G0W0 with spin-orbit coupling gives Hg2PI (Pmma) a calculated band gap of 1.87 eV. HSE gives CsSrCrS4 (P2_1/m) a calculated band gap of 0.90 eV. HISS predicts that Sb2InSn (P4/mmm) (under biaxial strain of -1% in the (001) plane) has a calculated band gap of 0.00 eV. HSE gives MnCo2Ga3 (P4/mmm) (under biaxial strain of -2.4% in the (110) plane) a calculated band gap of 0.00 eV. PBEsol+D3(BJ) predicts that high quartz (SiO2) has a calculated band gap of 5.65 eV. When SiO2 (phase not stated) is measured, the band gap is 9.0 eV (300 K). r2SCAN+D4 predicts that Hg8S6TeSe (Pm) has a calculated band gap of 0.00 eV. r2SCAN+rVV10 gives Ta2Sn2S7Se (P3m1) a calculated band gap of 0.00 eV. HSE gives Ag2PbPdCl8 (P2/m) a calculated band gap of 0.38 eV.